Calculated properties

We ran PET-OMat, harmonic, on a structure that the potential relaxed and DFT didn't on Sr$_6$Ge (strontium germanide) (space group P2$_1$/m) and found that its MLIP ratio of the top to the bottom of the first phonon gap (1 if gapless) is 1, its MLIP zero-point energy E$_{ZPE}$ is 14.9 meV per atom and its S$_{vib}$ (298 K, MLIP) is 357.0 J/(mol K).